When Tl₂MoO₆ (P321, #150) is calculated with r²SCAN, the heat of formation is -1.30 eV/atom.
When ordered ZrSe₀.₅S₁.₅ (Pmn2₁, #31) is calculated with r2SCAN+rVV10, the heat of formation is -1.73 eV/atom.
We ran r2SCAN+rVV10 on Zn₃BeS₄ (I4̄2m, #121) and found that its heat of formation is -1.03 eV/atom.
When GeSb4STe6 (P-3m1) is calculated with r2SCAN+rVV10, the heat of formation is -0.15 eV/atom.
We ran revTPSS on BaRuCuGe₂ (I4̄m2, #119) and found that its heat of formation is -0.35 eV/atom.
When Zr3Sc2Zn (P4/mmm) is calculated with LDA, the heat of formation is -0.09 eV/atom.
We ran LDA on ordered Al₀.₇₅In₀.₂₅P₀.₅As₀.₅ (Pmm2, #25) and found that its heat of formation is -0.45 eV/atom.
When Rb2SnO2 (P212121) is calculated with r²SCAN, the heat of formation is -1.52 eV/atom.
We ran r²SCAN on Pb₃Sn₂O₇ (R3̄c, #167) (remark: doubtful: it includes the strain energy of another functional's geometry) and found that its heat of formation is -1.40 eV/atom.
When NaZr2(AsO4)3 (R-3c) is calculated with r²SCAN, the heat of formation is -2.27 eV/atom.
We ran r2SCAN+SOC on CsPbGaCl6 (P312) and found that its heat of formation is -1.51 eV/atom.
When CuGa₂VN₄ (Pc, #7) is calculated with r²SCAN, the heat of formation is -0.51 eV/atom.
We ran r²SCAN on YCo₂Ga₂ (I4/mmm, #139) and found that its heat of formation is -0.37 eV/atom.
We ran PBEsol on Ti2Pt2Ni2InAl (P-4m2) and found that its heat of formation is -0.68 eV/atom.
We ran r²SCAN on double perovskite Ba₂ScTaO₆ and found that its heat of formation is -3.50 eV/atom.
When Mg2Hf2SnO8 (C2/m) is calculated with HSE06, the heat of formation is -2.88 eV/atom.
When In₄N₂AsSb (Pmm2, #25) is calculated with PBEsol, the heat of formation is 0.19 eV/atom.
When Fr₂Mg₃F₈ (C2/m, #12) is calculated with r²SCAN, the heat of formation is -3.50 eV/atom.
When Pd2Ag3 (P4/mmm) is calculated with r²SCAN, the heat of formation is -0.04 eV/atom.
When CsSrInI₆ (P312, #149) is calculated with r²SCAN, the heat of formation is -1.47 eV/atom.
When Sc₅PdGa₄ (P4/mmm, #123) is calculated with AM05 (remark: doubtful: it includes the strain energy of another functional's geometry), the heat of formation is -0.69 eV/atom.
When ordered Ba₀.₅Sr₀.₅O₂ (C2/m, #12) (superlattice with 1/1 periodicity) is calculated with BEEF-vdW, the heat of formation is -2.00 eV/atom.
When Sr₂FeUO₆ (P2₁/c, #14) is calculated with r2SCAN+U, the heat of formation is -3.00 eV/atom.
We ran r2SCAN+rVV10 on SrCuSF (P4/nmm, #129) and found that its heat of formation is -2.34 eV/atom.